PBEsol predicts that Sr2CaP2O8 in R-3m, No. 166 has a calculated energy gap of 5.50 eV.
HSEsol gives Rb2TeAt6 in I4/m, No. 87 a calculated energy gap of 1.60 eV.